Task: estimate the r2SCAN result for Sr2Pd4In3Sb (P-4m2).
Answer: perceptual lightness L* 86, CIELAB a* -2, color parameter b* 16 and C* 16

Task: estimate the r2SCAN+U result for A-site-ordered perovskite EuCu3Mn4O12.
Answer: perceptual lightness L* 56, CIELAB a* 2, color parameter b* -9 and C* 9